DFT results

formula  symmetry  method  field gradient Vzz (Bi) [×10²¹ V/m²]  field gradient's asymmetry (Bi)  quadrupole coupling size (Bi) [MHz]  highest NQR line (Bi) [MHz]  field gradient Vzz (Co) [×10²¹ V/m²]  field gradient's asymmetry (Co)
Bi2CoO8Ru  Cmmm, #65  r2SCAN+U  20.8  0.73  212  33.7  -9.34  0.74